According to r2SCAN, trigonal Zn4MnS5 in P3m1 has an electron DOS mass mde of 3.4 mₑ, a conduction-band effective DOS at room temperature of 1.6e+20 per cm³, a spacing of the two lowest conduction bands in the spin channel of the CBM of 0.09 eV, a hole mass of 1.5 mₑ, a DOS effective mass m*_DOS (holes) of 2.0 mₑ and an effective density of states for holes at room temperature of 7.2e+19 per cm³.
According to r2SCAN+rVV10, monoclinic Sc3BSe6 in C2/m has a calculated VBM–CBM gap of 1.1 eV.
According to r2SCAN+rVV10, Ga2AsP (100) (P-4m2) [zincblende (110)] with a Ti (10-10) (P63/mmc) overlayer has a shortest interfacial contact distance of 2.38 angstrom and an interface dipole potential step ΔV of -0.537 eV.
Measurements on Ga2Te5 (tetragonal, I4/m) find a density of 5.85 g/cm³ (single crystal, directly measured density). According to r2SCAN+rVV10, Ga2Te5 in Cmc21 has a ΔE_hull of 8 meV atom⁻¹, an atomization energy per atom of 2.93 eV atom⁻¹, a crystallographic density Dx of 5.70 g/cc and a spin-orbit-corrected formation energy per atom of -0.274 eV atom⁻¹.
At the r2SCAN+rVV10 shifted to the HSE06 gap level, triclinic C30H10Eu4O26 in P-1 shows a 589 nm refractive index along an indicatrix axis inclined at 7° to a of 1.90, an index of refraction at 589 nm almost perpendicular to the ab-plane of 2.05 and an index of refraction at 589 nm along a principal axis tilted 23° from b of 2.16.
According to r2SCAN, monoclinic FeCdSn2SbAs3 in Cm (remark: not the ground state) has an E_form of 0.0 eV atom⁻¹.
According to HSE06 with spin–orbit coupling, orthorhombic LuIrSi in Pnma has an intrinsic Seebeck coefficient at room temperature with DOS scattering of -4 μV/K, an intrinsic Seebeck coefficient at 600 K with DOS scattering of -3 μV/K and an intrinsic Seebeck coefficient at 900 K with DOS scattering of -3 μV/K.
At the r2SCAN+rVV10 level, 1T-vanadium diselenide in P-3m1 shows an E_form of -0.8 eV atom⁻¹.